First-principles data

Compound  Symmetry  Theory  Remark  Result
monoclinic Rb2YNp3O12  C2/m  DFT (r2SCAN)  -  unit-cell volume (36 atoms) 678.6 Å³
TiAl  P21/m  MS-B86bl  -  volume of the conventional unit cell 65.17 Å³; number of atoms in the cell 4
monoclinic Ti4Sn  P21/m  DFT (r2SCAN)  -  conventional cell volume (10 atoms) 181.0 Å³
trigonal Pd2TeSe6  P-31m  DFT-PBEsol  doubtful: it relaxed to a cell whose proportions differ from the given one's by over 8%  unit-cell volume 187.2 Å³; number of atoms in the cell 9
LaIrAl  P-62m  PET-OMat-S (machine-learned potential)  -  unit cell volume 189.9 Å³; number of atoms in the cell 9; volume per atom 21.10 Å³
orthorhombic strontium zirconium oxide  Imma  vdW-DF  -  volume of the unit cell 293.5 Å³; number of formula units Z 4
simple cubic elemental bismuth  -  DFT-PBEsol  -  volume of the conventional unit cell (1 atom) 33.48 Å³; volume per atom 33.48 Å³
Rb3MgFe2F9  P63/mmc  PBE+U  -  unit-cell volume (Z = 2) 460.2 Å³
monoclinic Mg5S3Se2  Cm  DFT (LDA)  -  cell volume V 465.3 Å³; number of formula units Z 2; volume per atom 23.26 Å³
TiCo2Al5  P2/m  EAM (force field)  -  unit-cell volume (8 atoms) 121.8 Å³; volume per atom 15.22 Å³
triclinic K3Ag3F13  P-1  DFT (r2SCAN)  -  unit cell volume (Z = 1) 310.7 Å³
cubic CsAgPdCl6  F-43m  DFT (r2SCAN)  -  volume of the unit cell (Z = 4) 1002 Å³
cubic thorium oxide  Fm-3m  vdW-DF3-opt2  -  unit cell volume 175.1 Å³; number of atoms in the cell 12
tetragonal CdSnO2  P4/nmm  PBE+D3(BJ)  -  unit cell volume (Z = 2) 129.6 Å³; volume per atom 16.20 Å³
orthorhombic TiIr5  Cmmm  SevenNet-0 (machine-learned potential)  -  unit-cell volume (Z = 2) 175.3 Å³
monoclinic Sr2Hf2ZrO8  C2/m  DFT-PBEsol  -  unit cell volume (Z = 2) 390.0 Å³; volume per atom 15.00 Å³
rhombohedral Be5STe4  R3m  hybrid DFT (HSE06)  -  unit cell volume (hexagonal axes) 620.4 Å³; number of formula units Z 3
monoclinic CuSnO2  Pm  rev-vdW-DF2  -  conventional cell volume 55.44 Å³; number of atoms in the cell 4; volume per atom 13.86 Å³
cubic Cu3Ti3O8  P4332  DFT (r2SCAN)  -  unit cell volume 600.3 Å³; number of atoms in the cell 56; volume per atom 10.72 Å³
tetragonal PdAg4Au4  I4/mmm  DFT (r2SCAN)  -  cell volume V 306.9 Å³; number of formula units Z 2; volume per atom 17.05 Å³
monoclinic Rb3ThPu2S6  C2/m  r2SCAN+rVV10  -  volume of the unit cell (24 atoms) 691.4 Å³
rhombohedral ordered Ba0.5Ca1.5Pt3Cu  R3m  SevenNet-0 (machine-learned potential)  -  unit cell volume (hexagonal axes, 36 atoms) 696.0 Å³
cubic MnFeSi2  Fm-3m  DFT (r2SCAN)  -  unit-cell volume (16 atoms) 165.4 Å³
cubic Sc6Sn2N  Fm-3m  DFT (r2SCAN)  -  unit cell volume (36 atoms) 725.6 Å³